Computed values

[r2SCAN with HSE06 band edges] Zn3Se2S in Cc, N on Se's site, site 4a at 0.38 0.08 0.13, in the growth that favours it most: formation energy at the VBM for charge state +1 = 3.48 eV, formation energy at the VBM for charge state 0 = 2.92 eV, formation energy at the VBM for charge state -1 = 3.00 eV
[r2SCAN with HSE06 band edges] CaSeO4 (calcium selenate) in I41/a, Na_Ca, in equilibrium with the host's decomposition products: formation energy at the VBM for charge state +1 = 1.24 eV, formation energy at the VBM for charge state 0 = 1.85 eV, formation energy at the VBM for charge state -1 = 3.26 eV
[r2SCAN with HSE06 band edges] Ag2MgSiS4 in I-4, Ag on Mg's site, in the growth that favours it most (remark: further charges may be stable): formation energy at the VBM for charge state -1 = 1.27 eV
[r2SCAN with HSE06 band edges] B6 Ca1 Hf1 O18 Sr6 in R-3, F_O, 18f position, fractional coordinates 0.01, 0.26, 0.19, synthesis conditions most favouring the defect (remark: further charges may be stable): formation energy at the VBM for charge state +1 = -2.59 eV, formation energy at the VBM for charge state 0 = 2.65 eV, formation energy at the VBM for charge state -1 = 7.25 eV
[r2SCAN with HSE06 band edges] ordered Ge0.1875Si0.8125 in P1, V_Si, lattice site 1a (0.5 0.56 0.81), growth environment most favourable for its incorporation (remark: further charges may be stable): formation energy at the VBM for charge state 0 = 3.45 eV, formation energy at the VBM for charge state -1 = 4.15 eV, formation energy at the VBM for charge state -2 = 5.27 eV, formation energy at the VBM for charge state -3 = 7.01 eV
[r2SCAN with HSE06 band edges] ScGeSbO6 in P42nm, Al on Ge's site, in the growth that favours it most (remark: further charges may be stable): formation energy at the VBM for charge state 0 = 1.68 eV, formation energy at the VBM for charge state -1 = 2.37 eV
[r2SCAN with HSE06 band edges] Cu2MgO4 in I41/a, Cr on Mg's site, in equilibrium with the phases into which the crystal would decompose (remark: further charges may be stable): formation energy at the VBM for charge state +2 = -0.42 eV, formation energy at the VBM for charge state +1 = 1.29 eV
[r2SCAN with HSE06 band edges] YMgInS4 in Imma, Ca on Y's site, in the growth that favours it most (remark: further charges may be stable): formation energy at the VBM for charge state +1 = 2.49 eV, formation energy at the VBM for charge state 0 = 1.50 eV, formation energy at the VBM for charge state -1 = 1.97 eV
[r2SCAN with HSE06 band edges] wurtzite aluminum nitride in P63mc, Er_Al, under the most favorable growth conditions for the defect: formation energy at the VBM for charge state +1 = 1.51 eV, formation energy at the VBM for charge state 0 = 1.95 eV, formation energy at the VBM for charge state -1 = 7.93 eV
[r2SCAN+rVV10 with HSE06 band edges] WSeS (tungsten sulfoselenide) in P-3m1, V_W, under the most favorable growth conditions for the defect: formation energy at the VBM for charge state -4 = 8.38 eV
[r2SCAN with HSE06 band edges] CuPt-ordered In0.5Ga0.5P in R3m, P_i, under the most favorable growth conditions for the defect: formation energy at the VBM for charge state +1 = 2.08 eV, formation energy at the VBM for charge state 0 = 2.66 eV, formation energy at the VBM for charge state -1 = 3.74 eV
[r2SCAN with HSE06 band edges] Cu1 F1 S1 Sr1 in P4/nmm, H_i, under the most favorable growth conditions for the defect: formation energy at the VBM for charge state +1 = 1.08 eV, formation energy at the VBM for charge state 0 = 2.41 eV, formation energy at the VBM for charge state -1 = 3.96 eV